{"formula": "Sc₂Ti₂O₅S₂", "sg": "I4/mmm", "xc": "r²SCAN", "DOS effective mass md* of the conduction band [mₑ]": 2.2, "conduction-band effective DOS at room temperature [cm^-3]": 8.1e+19, "energy distance from the lowest conduction band to the next [eV]": 0.02, "hole effective mass mh* [mₑ]": 0.79, "mh* (DOS) [mₑ]": 2.4, "NV (300 K) [cm^-3]": 9.5e+19}
{"formula": "AgCd₂AlSe₄", "sg": "Cm", "xc": "MN12-SX", "theoretical min. direct gap [eV]": 1.233}